Q: What does r2SCAN meta-GGA give for ThNbC2 in Pnma?
A: The main component Vzz of the EFG tensor at Th is -16.0 ×10²¹ V/m², the Th quadrupolar asymmetry parameter ηQ is 0.00, the unsigned quadrupole coupling constant (QCC) of Th is 1201 MHz, the Th NQR frequency ν_NQR (highest line) is 360 MHz, the main component Vzz of the EFG tensor at Nb is 6.77 ×10²¹ V/m² and the Nb quadrupolar asymmetry parameter ηQ is 0.83.

Task: estimate the r2SCAN meta-GGA result for Ti2V2C3 in C2/m.
Answer: main component Vzz of the EFG tensor at Ti 3.27 ×10²¹ V/m², Ti quadrupolar asymmetry parameter ηQ 0.17, unsigned quadrupole coupling constant (QCC) of Ti 19.6 MHz, Ti NQR frequency ν_NQR (highest line) 4.18 MHz, main component Vzz of the EFG tensor at V -6.35 ×10²¹ V/m² and V quadrupolar asymmetry parameter ηQ 0.52

Q: What does r2SCAN+rVV10 give for C9H8Br2O in P21/c?
A: The main component Vzz of the EFG tensor at O is -16.0 ×10²¹ V/m², the O quadrupolar asymmetry parameter ηQ is 0.98, the unsigned quadrupole coupling constant (QCC) of O is 9.92 MHz and the O NQR frequency ν_NQR (highest line) is 2.63 MHz.

Task: estimate the r2SCAN+rVV10 result for RbKPdS2 in Imm2.
Answer: main component Vzz of the EFG tensor at Rb 4.70 ×10²¹ V/m², Rb quadrupolar asymmetry parameter ηQ 0.30, unsigned quadrupole coupling constant (QCC) of Rb 15.2 MHz, Rb NQR frequency ν_NQR (highest line) 7.70 MHz, main component Vzz of the EFG tensor at K 1.58 ×10²¹ V/m² and K quadrupolar asymmetry parameter ηQ 0.50